DFT results

In₂AlN₃ (I4̄m2, tetragonal)
functional: PBEsol
volume of the unit cell: 162.9 Å³
number of atoms in the cell: 12

Co21Ga2B6 (Fm-3m)
functional: PBEsol
unit cell volume (Z = 4): 1109 Å³

AuAgSn₂ (P3̄m1, trigonal)
functional: PBE
unit cell volume: 95.58 Å³
number of formula units Z: 1

ScPtAg (I4mm)
functional: rev-vdW-DF2
volume of the unit cell (Z = 2): 106.6 Å³

Li₅CaF₇ (Cmcm, orthorhombic)
functional: r²SCAN
cell volume (Z = 4): 477.4 Å³

Nb₂VRu₆Zn₃ (Immm, orthorhombic)
functional: HSE03
volume of the unit cell: 335.9 Å³
number of formula units Z: 2

CaBiBS₄ (C2/m, monoclinic)
functional: rVV10
unit cell volume: 652.1 Å³
number of atoms in the cell: 28
volume per atom: 23.29 Å³

Ag2BiPS4 (C2/m)
functional: PET-OMAD-S (machine-learned potential)
unit-cell volume: 303.4 Å³
number of atoms in the cell: 16

niobium(V) oxide (P1, triclinic)
functional: r²SCAN
volume of the conventional unit cell: 792.4 Å³
number of formula units Z: 8

Pt₅CuSi (P4/mmm, tetragonal)
functional: PBEsol
conventional cell volume: 103.3 Å³
number of atoms in the cell: 7

Ta₃VNi₂ (Fmm2, orthorhombic)
functional: PET-OMat-S (machine-learned potential)
unit cell volume (Z = 4): 360.5 Å³

CdZn₃SSe₃ (Cm, monoclinic)
functional: PBEsol
cell volume V: 365.3 Å³
number of formula units Z: 2

FrNaTe (P4/nmm, tetragonal)
functional: PET-MAD-S 1.6 (machine-learned potential)
cell volume V: 249.3 Å³
number of atoms in the cell: 6

Pt5Si4 (P-3m1)
functional: r²SCAN
unit cell volume (9 atoms): 144.7 Å³
volume per atom: 16.08 Å³

B2 HfRu
functional: WC
conventional cell volume: 33.19 Å³
number of atoms in the cell: 2

Mg2SbN3 (C2/m)
functional: r²SCAN
volume of the conventional unit cell (Z = 4): 256.8 Å³

Co₃GeSi (Cmcm, orthorhombic)
functional: PET-OMat-S (machine-learned potential)
volume of the conventional unit cell: 240.8 Å³
number of atoms in the cell: 20
volume per atom: 12.04 Å³

Na₂Ag₂TiS₄ (C222, orthorhombic)
functional: HSE12s+SOC
conventional cell volume (Z = 2): 446.6 Å³

rock-salt yttrium antimonide (Fm3̄m, cubic)
functional: PBE+SOC
volume of the unit cell: 238.7 Å³
number of formula units Z: 4

NaF₃ (R3̄m, rhombohedral)
functional: SevenNet-l3i5 (machine-learned potential)
unit-cell volume (hexagonal axes, Z = 3): 192.8 Å³
volume per atom: 16.07 Å³

CsAg3O2 (P-3m1)
functional: PET-MAD-S 1.6 (machine-learned potential)
volume of the conventional unit cell: 147.8 Å³
number of atoms in the cell: 6

NaYSi (Cmcm)
functional: r²SCAN+rVV10
unit cell volume (Z = 4): 313.0 Å³

Nb₂MoB₈ (C2/m, monoclinic)
functional: PBE
cell volume V (22 atoms): 209.0 Å³

PdAuGa₂ (P4/mmm, tetragonal)
functional: HSE06
conventional cell volume (Z = 1): 62.91 Å³